Q: What does a dielectric-dependent hybrid+SOC give for the SrHfO3/CaHfO3 heterojunction on KTaO3(001) (remark: this method failed a lab check: barrier for electrons)?
A: The band offset CBM(CaHfO3) − CBM(SrHfO3) is 0.443 eV.